Computed values

[DFT-LDA] yttrium scandium aluminum nitride YScAl2N4 (P2/m, no. 10): cell volume V = 82.57 Å³, number of atoms in the cell = 8
[PET-MAD-S 1.6 (machine-learned potential)] Au2Cu (Cmcm): cell volume V = 189.5 Å³, number of atoms in the cell = 12
[GGA-PBE] magnesium tin oxide Mg2SnO4 (Pbam, no. 55): cell volume V = 161.0 Å³, number of formula units Z = 2
[DFT-LDA] tin molybdenum sulfide SnMoS4 (P-6m2, no. 187): cell volume V = 112.6 Å³, number of formula units Z = 1, volume per atom = 18.76 Å³